Crystal; Space group; System; Theory; Remark; Result
Fr4CdAs2 (francium cadmium arsenide); R-3m, rhombohedral; -; r2SCAN+rVV10; -; "energy above hull 0.0 meV/atom; density 5.62 g/cm³; formation energy with spin-orbit coupling -0.504 eV/atom"
SrZnO2 (strontium zinc oxide); Pna21, orthorhombic; p-type carriers; HSE06 with spin–orbit coupling; The holes are so heavy that they may hop rather than move in bands, which the calculation assumes; "Seebeck coefficient at 600 K (doping 1e+18 per cm³) 863 μV/K; Seebeck coefficient at 600 K (doping 1e+19 per cm³) 665 μV/K; Seebeck coefficient at 600 K (doping 1e+20 per cm³) 466 μV/K; Seebeck coefficient at 600 K (doping 1e+21 per cm³) 268 μV/K"